We ran vdW-DF on trigonal Pd$_2$ZrO$_6$ (space group P$\bar{3}$1m, no. 162) and found that its conventional cell volume (Z = 1) is 107.7 Å³.
We ran rVV10 on C6F8O4 (space group P-1) and found that its unit cell volume (18 atoms) is 213.5 Å³.
We ran rVV10 on monoclinic Sn$_2$ZrS$_5$Se (space group Cm, no. 8) and found that its unit cell volume is 437.4 Å³ and its number of formula units Z is 2.
When tetragonal Au$_2$Sc (space group I4/mmm, no. 139) is calculated with PET-OMAD-S (machine-learned potential), the volume of the unit cell (Z = 2) is 106.8 Å³.
When Ni4ZnAl2Ge (space group I4/mmm) is calculated with r2SCAN, the unit-cell volume is 188.3 Å³ and the number of formula units Z is 2.
When hexagonal Bi$_2$SnZr$_6$ (space group P$\bar{6}$2m, no. 189) is calculated with MACE-MPA-0 (machine-learned potential), the volume of the conventional unit cell is 210.4 Å³, the number of atoms in the cell is 9 and the volume per atom is 23.38 Å³.
When Ca2Pt4Ge3Sb (space group P-4m2) is calculated with r2SCAN, the cell volume is 197.7 Å³ and the number of formula units Z is 1.
We ran r2SCAN on rhombohedral Cr$_6$PdS$_8$ (space group R$\bar{3}$, no. 148) and found that its volume of the conventional unit cell (hexagonal axes) is 806.9 Å³ and its number of formula units Z is 3.
We ran PET-OMAD-S+D3(BJ) (machine-learned potential) on Al3P2As (space group I-4m2) and found that its unit cell volume (Z = 2) is 248.2 Å³.
When triclinic Al$_2$Sc$_4$As$_5$Se (space group P1, no. 1) is calculated with HISS, the cell volume (12 atoms) is 238.9 Å³.
We ran MACE-MPA-0 (machine-learned potential) on orthorhombic Nb$_3$HfO$_8$ (space group Immm, no. 71) and found that its unit cell volume is 297.7 Å³ and its number of formula units Z is 2.
When Ho2ScNi2 (space group C2/m) is calculated with r2SCAN, the volume of the conventional unit cell (Z = 4) is 411.6 Å³.
When cubic TiBaSe$_3$ (space group Pm$\bar{3}$m, no. 221) is calculated with MACE-MPA-0 (machine-learned potential), the cell volume V (5 atoms) is 129.6 Å³ and the volume per atom is 25.91 Å³.
When triclinic C$_{17}$H$_{12}$Cl$_4$N$_2$O$_4$ (space group P$\bar{1}$, no. 2) is calculated with r²SCAN+rVV10, the cell volume V (Z = 2) is 897.8 Å³ and the volume per atom is 11.51 Å³.
When monoclinic BiS$_2$ (space group C2/m, no. 12) is calculated with r²SCAN+rVV10, the conventional cell volume is 576.7 Å³, the number of formula units Z is 8 and the volume per atom is 24.03 Å³.
When K7Ba8CuNb8S32 (space group P1) is calculated with HSEsol, the volume of the unit cell (Z = 1) is 1590 Å³ and the volume per atom is 28.39 Å³.
When Co3Sn3Si (space group Cm) is calculated with r2SCAN, the volume of the conventional unit cell is 232.6 Å³ and the number of formula units Z is 2.
We ran r²SCAN+rVV10 on monoclinic Zr$_9$Sc$_4$S$_{24}$ (space group Cm, no. 8) and found that its conventional cell volume (Z = 2) is 1658 Å³ and its volume per atom is 22.40 Å³.
When trigonal Al$_3$PAs$_2$ (space group P3m1, no. 156) is calculated with LDA, the cell volume is 129.5 Å³ and the number of formula units Z is 1.
We ran r2SCAN on tetragonal Ga$_3$InIr$_4$La$_2$ (space group P$\bar{4}$m2, no. 115) and found that its unit-cell volume is 196.5 Å³ and its number of formula units Z is 1.
We ran r2SCAN on Os4Pt (space group P63/mmc) and found that its cell volume (Z = 2) is 142.7 Å³ and its volume per atom is 14.27 Å³.
When Ta4AuC3 (space group P63/mmc) is calculated with r2SCAN, the cell volume (16 atoms) is 206.7 Å³.
We ran PET-OMat-S (machine-learned potential) on tetragonal PdRh$_4$Ta$_5$ (space group P4/mmm, no. 123) and found that its volume of the conventional unit cell is 160.3 Å³, its number of atoms in the cell is 10 and its volume per atom is 16.03 Å³.
When AgGaS2 (space group P-4m2) is calculated with HSE06, the cell volume is 86.80 Å³ and the number of atoms in the cell is 4.
We ran HSE06 on tetragonal RuMoTi (space group P4/nmm, no. 129) and found that its cell volume V is 88.67 Å³ and its number of formula units Z is 2.
When monoclinic Zn$_6$Au$_2$Ca$_3$Sr (space group Pm, no. 6) is calculated with PBEsol, the unit cell volume is 250.0 Å³ and the number of atoms in the cell is 12.
We ran PBEsol on orthorhombic CoRhRuTa (space group Pmmm, no. 47) and found that its volume of the unit cell is 53.65 Å³ and its number of formula units Z is 1.
We ran TM on orthorhombic LuYLa$_2$O$_4$Te$_2$ (space group Amm2, no. 38) (remark: doubtful: the cell isn't fully relaxed) and found that its unit-cell volume (20 atoms) is 400.8 Å³.
We ran PBEsol on tetragonal AlKTe$_2$ (space group I4/mcm, no. 140) and found that its cell volume (16 atoms) is 499.2 Å³ and its volume per atom is 31.20 Å³.
When monoclinic Nb$_2$Pu$_3$Np$_2$O$_{12}$ (space group C2/m, no. 12) is calculated with r2SCAN, the cell volume is 549.1 Å³ and the number of atoms in the cell is 38.
We ran PBEsol on MgSiO$_3$ perovskite and found that its conventional cell volume (20 atoms) is 163.8 Å³.
We ran MACE-MPA-0 (machine-learned potential) on monoclinic WMoZrO$_8$ (space group Cm, no. 8) (remark: doubtful: it relaxed to a cell whose proportions differ from the given one's by over 8%) and found that its cell volume (Z = 2) is 409.8 Å³ and its volume per atom is 18.63 Å³.